Calculated properties

InCrS₂ [Cm] by HSE06 hybrid DFT → calculated direct band gap 1.82 eV